First-principles data

[PET-OMAD-S (machine-learned potential)] rorisite (CaFCl) [P4/nmm]: conventional cell volume (Z = 2) = 99.94 Å³
[PET-MAD-S 1.6 (machine-learned potential)] In2Pt3Sr [P6/mmm]: cell volume V (Z = 1) = 126.1 Å³, volume per atom = 21.01 Å³
[r²SCAN] Bi4Zn2Sr2CaBa [Cm]: cell volume V = 681.5 Å³, number of formula units Z = 2
[r2SCAN+U] V3SrO8 [C2/m]: unit cell volume (Z = 2) = 338.4 Å³
[r²SCAN] NiCN2 [P63/mmc]: unit cell volume = 78.40 Å³, number of formula units Z = 2, volume per atom = 9.800 Å³
[GGA-PBEsol] AlIr3B [R-3m]: volume of the unit cell (hexagonal axes, 30 atoms) = 402.3 Å³
[r2SCAN+rVV10] SnZnAg2S4 [I-42m]: cell volume (Z = 2) = 361.0 Å³
[GGA-PBEsol] Sn2SiGe3 [Cm]: conventional cell volume = 312.3 Å³, number of atoms in the cell = 12
[optB88-vdW] Cu2SrP [I-4m2]: conventional cell volume = 163.0 Å³, number of formula units Z = 2
[r2SCAN+U] trirutile Ta2CoO6: conventional cell volume = 206.6 Å³, number of formula units Z = 2
[r2SCAN+rVV10] Ga4Si [F-43m]: unit cell volume = 747.4 Å³, number of formula units Z = 4
[vdW-DF-cx] tungstenite (WS2) [P6_3/mmc]: cell volume V (Z = 2) = 105.9 Å³, volume per atom = 17.65 Å³